First-principles data

According to r2SCAN+rVV10, ZrSiBi (P4/nmm) has a shear modulus of 77 GPa and a Young's modulus of 185 GPa.
At the r2SCAN+rVV10 level, ZrRuI6 (P31m) shows an isochoric specific heat at 298 K of 0.203 J/(g K).
According to r2SCAN with HSE06 band edges, H at an interstitial site (H_i) in Cu2SiSe3 (Cc) (in the growth that favours it most) has a formation energy with Fermi level in mid gap of 1.38 eV.
At the r2SCAN+rVV10 level, KBaNbS4 (Pnma) shows an energy above hull of 0.0 meV/atom, a cohesive energy of 4.86 eV/atom and a density of 3.30 g/cm³.
According to r²SCAN, HfZr3Sn2N2 (P3m1) has a states at Fermi level with spin-orbit coupling of 0.41 per eV per atom.
At the r²SCAN level, CoNi4Ru (C2/m) shows a field gradient Vzz (Co) of 2.67 ×10²¹ V/m², a field gradient's asymmetry (Co) of 0.41, a quadrupole coupling size (Co) of 27.1 MHz, a highest NQR line (Co) of 5.71 MHz, a field gradient Vzz (Ru) of -0.50 ×10²¹ V/m² and a field gradient's asymmetry (Ru) of 0.94.
At the r2SCAN+rVV10 level, Ba3BiAs (Cmmm) shows a volume of 43.7 Å³/atom.
According to r2SCAN+rVV10, amorphous Zn56Ga24In10Sn10 oxide (remark: a learned potential made the glass) has a density of 5.916 g/cm³, a Young's modulus of 110.122 GPa, a mean coordination of the cations of 4.677, a mean bond length of 2.003 Å and a formation energy of -1.730 eV/atom.
At the r2SCAN+U level, K2CrF6 (P6_3mc) shows an effective density of valence states at 300 K of 1.6e+21 per cm³, a distance to the next valence band of its spin of 0.00 eV and a distance to the valence top of the other spin of 1.54 eV.
At the r²SCAN level, Sc4Co3 (R-3m) shows a volume of 17.2 Å³/atom.
According to r²SCAN, Bi2CdO4 (I41/amd) has a distance to the next valence band of 0.00 eV.
At the r²SCAN level, IrSiS (P2_1/c) (remark: doubtful) shows a hole mass (harmonic mean over directions) of 0.359 m_e.
According to r²SCAN, LaFeSn3 (I4mm) has a colour CIELAB (L*) of 79, a colour CIELAB (a*) of -2, a colour CIELAB (b*) of 3 and a colour CIELAB (C*) of 3.
According to SCAN+rVV10, BaMg4Pb2Si (P4/mmm) has a volume of 26.5 Å³/atom.
At the rVV10 level, C15 LuRh2 (Fd-3m) shows a net moment of 0.00 μB/atom.
According to r²SCAN, CaNi2Zn3 (P6/mmm) has an interband ε2 (0.5 eV) of 64, an interband ε2 (0.75 eV) of 36, an interband ε2 (1 eV) of 31, an interband ε2 (1.25 eV) of 14, an interband ε2 (1.5 eV) of 12 and an interband ε2 (2 eV) of 13.
According to r2SCAN shifted to the HSE06 gap, CaPdF6 (P-31c) has a refractive index at 589 nm (across c) of 1.67 and a refractive index at 589 nm (along c) of 1.69.
At the r²SCAN level, MgGaAl4 (Cmmm) shows a states at the Fermi level of 0.35 per eV per atom.
At the r2SCAN + SOC level, Ba4AsSe2I (P2/m) shows a valence spin splitting of 0.00 meV, a valence spin splitting coefficient α of 0.00 eV Å, a conduction spin splitting of 0.00 meV and a conduction spin splitting coefficient α of 0.00 eV Å.
According to r²SCAN, Ba3In3Sn8 (Immm) has a wavelength (dip in reflectance) of 480 nm and a reflectance (dip in reflectance) of 59 %.
At the r2SCAN+rVV10 level, Cs5AsS4Cl2 (Amm2) shows an energy above hull of 80 meV/atom, a cohesive energy of 3.27 eV/atom and a density of 3.37 g/cm³.
According to r²SCAN, Sc2CuN (Cmcm) has a mean Bader basin volume (Sc) of 10.7 Å³, a mean Bader basin volume (Cu) of 21.5 Å³ and a mean Bader basin volume (N) of 14.6 Å³.
According to r2SCAN+rVV10, Im-3m Na(100) on I4/mcm V5Si3(100) has a work of separation of 1.47 J/m², a shortest distance across of 2.81 Å and a contact potential of -2.19 eV.
At the rev-vdW-DF2 level, Br substituting for Te (next to 1 Mo and 2 Ta) in TaMo3Se6Te2 (P1) (1 in 4) shows a density of states within about 0.4 eV of the Fermi level of 0.248 states/eV per atom.
According to r²SCAN, pyrochlore Pt2In2O7 has a bulk modulus of 222 GPa.
At the r2SCAN+U shifted to the HSE06 gap level, Sr2VMoO6 (Cmmm) shows a calculated onset above band gap of 0.52 eV, an onset of direct absorption at 10 per μm of 1.24 eV and an efficiency of an ideal solar cell 0.5 μm thick by direct absorption of 13.2 %.
According to Boltzmann equation in r2SCAN, Ba3Zr2O7 (I4/mmm) has a share of the lattice thermal conductivity that is tunnelling between modes at 300 K by the Boltzmann equation in r2SCAN of 14.08 %, a ratio of the best direction's lattice thermal conductivity to the worst's at 300 K by the Boltzmann equation in r2SCAN of 1.89, a lattice thermal conductivity in r2SCAN at 300 K in the worst direction of 1.97 W/(m K), a mean width of the phonons, as a share of their frequency, at 300 K by the Boltzmann equation in r2SCAN of 4.42 % and a mean lattice thermal conductivity at 300 K by the Boltzmann equation in r2SCAN of 3.13 W/(m K).
According to HSE, the Sc–C complex (ScGa–CGa) in α-GaN has a transition level above valence band (+2/+1) of 0.42 eV, a transition level below conduction band (+2/+1) of 2.78 eV, a transition level above valence band (+1/0) of 3.13 eV and a transition level below conduction band (+1/0) of 0.07 eV.
According to r2SCAN+rVV10 and r2SCAN, antiperovskite Sr3GeO (Pnma) has a strongest infrared line of 272 cm-1, a strongest infrared line's intensity of 616 km/mol, a total infrared intensity of 2864 km/mol and a highest polar longitudinal frequency of 371 cm-1.
At the r²SCAN level, Sc6Hf2Zr (P-6m2) shows a net moment of 0.30 μB/atom.
According to r2SCAN+rVV10, Cs2CuBr4 (P4/mmm) has an energy of formation of -1.34 eV/atom.
According to r²SCAN, Na3B7O12 (P-1) has a mean electron mass of 0.66 m_e.